[r2SCAN+rVV10] InScSeTe₂ (R3̄m): unit-cell volume (hexagonal axes, 30 atoms) = 867.9 Å³
[DFT (r2SCAN)] Li-Sc-Sn compound Li₃Sc₂Sn₃ (P6₃/mcm): volume of the conventional unit cell = 372.3 Å³, number of formula units Z = 2
[DFT (r2SCAN)] ordered GaP₀.₂₅Sb₀.₇₅ (P4̄3m): volume of the unit cell = 212.0 Å³, number of atoms in the cell = 8, volume per atom = 26.50 Å³
[DFT (r2SCAN)] Y3Ag4Ge4 (Immm): volume of the unit cell = 442.2 Å³, number of atoms in the cell = 22, volume per atom = 20.10 Å³